Simulation summary

MgMnIn4Se8 (space group R3m) | r2SCAN+rVV10 | root-mean-square displacement of Mg along one axis at 298 K: 0.122 angstrom | root-mean-square displacement of Mn along one axis at 298 K: 0.136 angstrom | root-mean-square displacement of In along one axis at 298 K: 0.126 angstrom | root-mean-square displacement of Se along one axis at 298 K: 0.114 angstrom
ScMo2 intermetallic (space group P6_3/mmc) | r2SCAN meta-GGA | avg. Bader charge (Sc): 1.51 e | avg. Bader charge (Mo): -0.75 e
Hf2PdN (space group Cmcm) | BEEF-vdW | density of states N(E) averaged over approximately EF ± 0.2 eV: 0.650 states/eV per atom
HoYCBr2 (space group P3m1) | r2SCAN+rVV10 | distance between the nearest holmium and carbon atoms: 2.52 angstrom | distance between the nearest yttrium and carbon atoms: 2.54 angstrom | distance between the nearest holmium and bromine atoms: 2.88 angstrom | distance between the nearest yttrium and bromine atoms: 2.89 angstrom
chalcopyrite CuBSe2, +0.5% biaxial strain in the (100) plane | r2SCAN meta-GGA | calculated direct band gap: 1.752 eV
Cu2MgSiO4 (space group Pmn21) | r2SCAN meta-GGA | density: 4.52 g/cm^3 | formation energy with respect to competing phases: 181 meV per atom | E_coh per atom: 5.12 eV/atom
chalcopyrite AgAlS2 | rev-vdW-DF2 | E_f: -0.8 eV/atom
Mg2Al (space group Cmcm) | r2SCAN meta-GGA | unscreened intraband plasma energy: 8.04 eV | lowest principal unscreened plasma frequency: 7.62 eV | energy of the lowest plasmon mode: 12.56 eV | plasmonic figure of merit −ε′/ε″ at 633 nm: 2.0 | solar absorptivity of the opaque material: 13 % | luminous transmittance T_lum for a 10 nm thin film: 16 %
plutonium selenide (PuSe2) (space group P4/nmm), +1.5% biaxial strain in the (001) plane | DFT (PBEsol) | density of states N(E) averaged over approximately EF ± 0.2 eV: 2.115 states/eV per atom | spin polarization P close to the Fermi level: 92.57 % | largest on-site spin moment: 4.773 μ_B | total energy per atom referenced to zero strain: 5.410 meV per atom | half-trace of the in-plane stress tensor (compression negative): 2.549 GPa
Mg3STe2 (space group P-3m1), +1% biaxial strain in the (10-10) plane | DFT (PBEsol) | total energy per atom referenced to zero strain: 1.583 meV per atom | half-trace of the in-plane stress tensor (compression negative): 1.093 GPa
calcium tin fluoride (CaSn2F6) (space group P-1), lithium atom occupying a calcium lattice site (Li(Ca)) | r2SCAN+rVV10 with HSE06 band edges | number of unpaired electrons in the +1 charge state: 0.00 | number of unpaired electrons in the 0 charge state: 1 | number of unpaired electrons in the -1 charge state: 0.00
manganese gallium germanide (MnGaGe) (space group P4/nmm) | r2SCAN meta-GGA | reflectance at a wavelength of 450 nm: 51 % | reflectance at a wavelength of 550 nm: 50 % | reflectance at a wavelength of 633 nm: 52 % | reflectance at a wavelength of 650 nm: 53 %
CmAt2 (space group R3m) | r2SCAN+rVV10 | conduction-band effective mass parallel to the ab plane: 1.2 m₀ | effective mass of electrons along the crystallographic c axis: 5.3 m₀
NbMoPt6 intermetallic (space group P4/mmm) | r2SCAN meta-GGA | cell volume per atom: 16 Å³/atom
cesium palladium hydride (Cs2PdH4) (space group P4_2/mnm), electron transport | HSE06 with spin–orbit coupling | Seebeck coefficient at 300 K and a carrier concentration of 1e+18 cm⁻³: -558 uV/K | Seebeck coefficient at 300 K and a carrier concentration of 1e+19 cm⁻³: -362 uV/K | Seebeck coefficient at 300 K and a carrier concentration of 1e+20 cm⁻³: -181 uV/K | Seebeck coefficient at 300 K and a carrier concentration of 1e+21 cm⁻³: -69 uV/K
Ca3In2As4 (space group Pnnm), Sn on In's site | HSE06 hybrid DFT | (0/+) defect level above the top of the valence band: 0.88 eV | donor ionization energy (0/+): 0.00 eV
ZrTiRu (space group Cmcm) | r2SCAN meta-GGA | Zr 4d partial density of states at the Fermi level per eV per Zr atom: 0.52 | Ti 3d partial density of states at the Fermi level per eV per Ti atom: 1.14 | Ru 4d partial density of states at the Fermi level per eV per Ru atom: 0.28
Ag7S2ClF2 (space group Imm2) | r2SCAN with spin–orbit coupling | spin splitting ΔEVB: 5 meV | spin-splitting coefficient αVB: 0.10 eV Å | conduction-band spin splitting Δc: 0.00 meV
lanthanum germanide (La5Ge4) (space group Pnma) | r2SCAN meta-GGA (remark: metallic, and in good metals electrons carry most of the heat) | Pugh ratio (K/G): 2.09 | longitudinal wave velocity: 3.83 km/s | shear-wave speed cs: 2.07 km/s | Debye sound velocity vD: 2.31 km/s | ΘD: 224 K | minimum phonon thermal conductivity: 0.47 W m⁻¹ K⁻¹
C4H6O6Zn (space group P2_1/c) | r2SCAN+rVV10 | vibrational free energy at 50 K: 182 meV per atom | vibrational free energy at 100 K: 181 meV per atom | vibrational free energy at 200 K: 175 meV per atom | vibrational free energy at 298 K: 165 meV per atom | vibrational free energy at 600 K: 111 meV per atom | vibrational free energy at 1000 K: -1 meV per atom
YTeI (space group P4/nmm) | r2SCAN meta-GGA | cell volume per atom: 32 Å³/atom
Y2Mn2Cu15 (space group R-3m) | r2SCAN meta-GGA | magnetization M: 0.0 μB per atom
Ni3PdIn8 intermetallic (space group Pm-3m) | MACE-MPA-0 (machine-learned potential) (remark: without LO-TO splitting) | ω_max(Γ): 168 cm⁻¹
3R-MoSeS, hydrogen in an interstitial position (H(i)) | r2SCAN+rVV10 with HSE06 band edges (remark: further charges may be stable) | (0/+) defect level above the top of the valence band: 0.95 eV | donor ionization energy (0/+): 0.43 eV
Hf5FeCo4 intermetallic (space group P4/mmm) | r2SCAN meta-GGA | Hf 5d partial density of states at the Fermi level per eV per Hf atom: 0.42 | Fe 3d partial density of states at the Fermi level per eV per Fe atom: 0.43 | Co 3d partial density of states at the Fermi level per eV per Co atom: 0.16
Y3AgGeS7 (space group P6_3), at 600 K | r2SCAN meta-GGA | lattice thermal conductivity along the a axis within a single 100 nm grain: 0.64 W m⁻¹ K⁻¹ | lattice thermal conductivity along the b axis within a single 100 nm grain: 0.64 W m⁻¹ K⁻¹ | lattice thermal conductivity along the c axis within a single 100 nm grain: 0.98 W m⁻¹ K⁻¹
Na3CmF8 (space group I4/mmm) | r2SCAN meta-GGA | Cm 6d orbital occupancy per atom: 1.2 | band center ε_6d − EF of occupied Cm states: -3.00 eV | Cm 5f orbital occupancy per atom: 6.5 | band center ε_5f − EF of occupied Cm states: -1.94 eV | occupation n_2p per F atom: 5.5 | normalized first moment of the occupied F 2p projected density of states about EF: -1.85 eV
K3Sc3Se2STe3 (space group Cm), +1.6% uniaxial strain along [100], other dimensions held | r2SCAN meta-GGA | low-frequency dielectric constant: 15
Cs2ZnPb intermetallic (space group Cmcm) | r2SCAN with spin–orbit coupling | spin splitting ΔEVB: 0.00 meV | spin-splitting coefficient αVB: 0.00 eV Å | conduction-band spin splitting Δc: 0.00 meV | SOC-induced spin-splitting parameter α (conduction band): 0.00 eV Å
LiInSi2O6 (space group C2/c) | r2SCAN meta-GGA | calculated Eg^dir: 4.71 eV
MgHfZrAg (space group P4mm) | PET-OMat-S (machine-learned potential) | lowest zone-center optical phonon frequency (negative if imaginary): 90.49 cm⁻¹
calcium indium fluoride (CaIn2F8) (space group C2/m) | r2SCAN meta-GGA | root mean square displacement (RMSD) of F along the crystallographic a axis at 298 K: 0.126 angstrom | rms displacement u_rms of F along [010] at T = 298 K: 0.139 angstrom | u_rms,∥c(F, 298 K): 0.137 angstrom